formula  symmetry  system  theory  result  measured
MoNi<sub>6</sub>Sb  Pmm2  -  r²SCAN  elastic constant C<sub>11</sub> 364 GPa; elastic constant C<sub>12</sub> 133 GPa; elastic constant C<sub>13</sub> 154 GPa; elastic constant C<sub>22</sub> 356 GPa; elastic constant C<sub>23</sub> 166 GPa; elastic constant C<sub>33</sub> 345 GPa  -
Ba2IrAuIn4  Amm2  -  GGA-PBEsol  ΔH<sub>f</sub> -0.47 eV atom⁻¹  -
ordered YAl<sub>0.5</sub>In<sub>0.5</sub>Cl<sub>4</sub>  P-1  -  r2SCAN+rVV10  mean atomic volume 27.9 Å³/atom  -
Ti<sub>2</sub>Mn<sub>2</sub>Ir<sub>2</sub>GaSi  P-4m2  -  r²SCAN  hull distance 100 meV atom⁻¹; cohesive energy of the solid 5.34 eV atom⁻¹; mass density 10.82 g/cc; heat of formation with spin-orbit effects included -0.634 eV atom⁻¹  -
fluorite-type CoSi2  Fm-3m  (331) surface, no spin  r²SCAN  E<sub>vac</sub> − E<sub>F</sub> 4.97 eV  CoSi2 (Fm-3m): work function = 4.55 eV (polycrystal)
Mg2SnS4  Pnma  Al on Sn's site  r2SCAN with HSE06 band edges  ZPL position for electron capture by a center of charge 0 2.48 eV; Franck–Condon relaxation energy on electron trapping by the 0 charge state 0.71 eV; mean phonon energy ħω for electron capture at q = 0 32 meV; lower bound on the HR factor for electron capture at charge 0 22.1; classical nonradiative multiphonon (NMP) barrier for electron capture in charge state 0 1.12 eV; PL band maximum ħω_max for radiative capture of a CBM electron in charge state 0 1.78 eV  -
Cs2AgVS4  Fddd  on the r2SCAN+rVV10 structure  r2SCAN0  theoretical smallest valence-to-conduction band separation at the same k-point 3.49 eV  -
Cu<sub>2</sub>PdSi  I-4m2  -  r²SCAN  intraband plasma frequency 7.38 eV; root-mean-square Fermi velocity 8.47 ×10⁵ m/s; ρ<sub>0</sub> × λ 7.76 ×10⁻¹⁶ Ω m²; lowest free-carrier plasma energy 7.18 eV; largest intraband plasma frequency 7.76 eV; ρλ along the most favorable axis 7.28 ×10⁻¹⁶ Ω m²  -